First-principles data

At the SevenNet-0 (machine-learned potential) level, OsMnSn4 (space group I422) shows a cell volume V (Z = 2) of 244.9 Å³.
According to HSE06, Al2CrNb3Ge2 (space group P3m1, No. 156) (remark: not the ground state; doubtful) has a cell volume V (8 atoms) of 134.8 Å³.
At the r²SCAN level, Sc3KTe4 (space group R-3m, No. 166) shows a cell volume V (hexagonal axes, 24 atoms) of 699.8 Å³.
At the HSE06 level, SiO2 (space group P1, No. 1) shows a cell volume V (12 atoms) of 205.6 Å³.
According to r2SCAN+rVV10, CsBBr3 (space group Pnnm, No. 58) has a cell volume V of 606.2 Å³ and a number of formula units Z of 4.
According to r²SCAN, MoTaSr2O6 (space group P4/mbm, No. 127) has a cell volume V of 259.2 Å³, a number of atoms in the cell of 20 and a volume per atom of 12.96 Å³.
According to PBE, fcc Ir (space group Fm-3m) has a cell volume V (4 atoms) of 57.86 Å³.
At the r²SCAN level, Rb5Cs2O2Br3 (space group I4/mmm, No. 139) shows a cell volume V of 872.4 Å³, a number of atoms in the cell of 24 and a volume per atom of 36.35 Å³.
According to CHGNet 0.3.0 (machine-learned potential), cubic SnNi2U has a cell volume V of 270.4 Å³ and a number of formula units Z of 4.
According to PBE, AlGa2Sb3 (space group I-4m2, No. 119) has a cell volume V (Z = 2) of 360.2 Å³ and a volume per atom of 30.01 Å³.
According to r2SCAN+rVV10, chalcopyrite CuInS2 (space group I-42d) has a cell volume V of 335.2 Å³ and a number of atoms in the cell of 16.
According to PET-OMAD-S (machine-learned potential), rocksalt SnAs (space group Fm-3m, No. 225) has a cell volume V of 186.2 Å³, a number of formula units Z of 4 and a volume per atom of 23.28 Å³.
At the LDA level, ZrLuF6 (space group Fm-3m, No. 225) shows a cell volume V (32 atoms) of 579.2 Å³.
At the r²SCAN level, Pd2MnSc (space group P4/mmm, No. 123) shows a cell volume V of 64.41 Å³ and a number of formula units Z of 1.
According to PBEsol, Al3MnSr (space group Pm-3m, No. 221) has a cell volume V (Z = 1) of 99.67 Å³ and a volume per atom of 19.93 Å³.
According to PW91, B2 PtTi has a cell volume V of 32.15 Å³ and a number of formula units Z of 1.
According to rMS-RPBEl, Heusler InCu2Y has a cell volume V of 289.6 Å³ and a number of formula units Z of 4.
According to PET-OMat-S (machine-learned potential), Au3In2CuNi6 (space group Pmm2, No. 25) has a cell volume V of 193.6 Å³ and a number of formula units Z of 1.
At the Stillinger-Weber (force field) level, Hg4CdSe5 (space group I-4m2, No. 119) shows a cell volume V of 561.1 Å³, a number of formula units Z of 2 and a volume per atom of 28.06 Å³.
At the PBE level, PbSrCl4 (space group R-3m, No. 166) shows a cell volume V (hexagonal axes, 18 atoms) of 526.0 Å³.
According to r²SCAN, Y4RuIn3 (space group P4/mmm) has a cell volume V of 197.8 Å³ and a number of atoms in the cell of 8.
At the r²SCAN level, Y2Rh3Zn (space group R-3m) shows a cell volume V (hexagonal axes, 18 atoms) of 316.8 Å³.
At the r²SCAN level, VMnC (space group P21212) shows a cell volume V of 124.9 Å³ and a number of atoms in the cell of 12.
According to r2SCAN+rVV10, V6CN2 (space group P312, No. 149) has a cell volume V (Z = 1) of 93.60 Å³ and a volume per atom of 10.40 Å³.